Q: What does r2SCAN+D4 give for 8H-silicon carbide?
A: The conventional cell volume is 164.2 Å³ and the number of atoms in the cell is 16.

Q: What does DFT (r2SCAN) give for CdF$_{6}$Na$_{2}$Zn (#146)?
A: The conventional cell volume (hexagonal axes, 30 atoms) is 396.3 Å³.

Q: What does WC give for Sr2PtAl (R3m)?
A: The conventional cell volume (hexagonal axes) is 386.9 Å³ and the number of formula units Z is 3.

Q: What does DFT (LDA) give for cubic titanium carbide?
A: The conventional cell volume (8 atoms) is 77.41 Å³.

Task: estimate the optB88-vdW result for zirconium trichloride (ZrCl$_{3}$) (#193).
Answer: conventional cell volume (Z = 2) 210.9 Å³

Task: estimate the r2SCAN+rVV10 result for IInLi (#129).
Answer: conventional cell volume (18 atoms) 488.7 Å³

Q: What does DFT (PBE) give for TiO2 (P3221)?
A: The conventional cell volume is 181.4 Å³, the number of atoms in the cell is 9 and the volume per atom is 20.15 Å³.

Q: What does DFT (r2SCAN) give for InN$_{2}$Sc (#156)?
A: The conventional cell volume (4 atoms) is 59.62 Å³.

Q: What does DFT (r2SCAN) give for GeTi$_{2}$ (#189)?
A: The conventional cell volume (9 atoms) is 146.2 Å³ and the volume per atom is 16.25 Å³.

Q: What does r2SCAN0 give for Ca8N2Bi2TeSe (Amm2)?
A: The conventional cell volume is 722.0 Å³ and the number of atoms in the cell is 28.

Q: What does SevenNet-l3i5 (machine-learned potential) give for F$_{6}$HfNi (#225)?
A: The conventional cell volume is 525.6 Å³ and the number of atoms in the cell is 32.

Task: estimate the BEEF-vdW result for CoTa (#63).
Answer: conventional cell volume (8 atoms) 115.5 Å³

Q: What does PET-OMat-S (machine-learned potential) give for AlGeO$_{5}$Y (#55)?
A: The conventional cell volume (Z = 4) is 348.6 Å³ and the volume per atom is 10.89 Å³.

Q: What does DFT (r2SCAN) give for BeFePt$_{2}$ (#123)?
A: The conventional cell volume (4 atoms) is 50.52 Å³.

Q: What does DFT (PBEsol) give for TiHfGa6 (P4/mmm)?
A: The conventional cell volume is 127.0 Å³ and the number of atoms in the cell is 8.

Q: What does DFT (r2SCAN) give for Ba1 Ca1 Hg1 P2 (Cmc21, orthorhombic)?
A: The conventional cell volume (20 atoms) is 530.7 Å³.

Q: What does rVV10 give for SSe$_{3}$SnTa (#6)?
A: The conventional cell volume (Z = 1) is 152.8 Å³.

Q: What does r2SCAN+rVV10 give for Bi$_{2}$Cl$_{3}$I$_{6}$Rb$_{3}$ (#164)?
A: The conventional cell volume (Z = 1) is 575.7 Å³ and the volume per atom is 41.12 Å³.

Q: What does PET-OMAD-S+D3(BJ) (machine-learned potential) give for HfS$_{4}$Zr (#15)?
A: The conventional cell volume is 488.4 Å³, the number of formula units Z is 4 and the volume per atom is 20.35 Å³.

Task: estimate the DFT (r2SCAN) result for HN$_{4}$NiSc$_{4}$ (#139).
Answer: conventional cell volume (Z = 2) 212.6 Å³ and volume per atom 10.63 Å³

Q: What does r2SCAN+D4 give for Bi2Te3 (P63mc)?
A: The conventional cell volume (Z = 2) is 356.2 Å³ and the volume per atom is 35.62 Å³.

Task: estimate the DFT (r2SCAN) result for Ge$_{4}$La$_{2}$Zr$_{3}$ (#14).
Answer: conventional cell volume 406.1 Å³ and number of formula units Z 2

Q: What does LAK give for C$_{4}$NbTa$_{3}$ (#65)?
A: The conventional cell volume is 182.1 Å³, the number of formula units Z is 2 and the volume per atom is 11.38 Å³.

Q: What does r2SCAN+U give for HfO$_{3}$V (#161)?
A: The conventional cell volume (hexagonal axes) is 351.3 Å³ and the number of atoms in the cell is 30.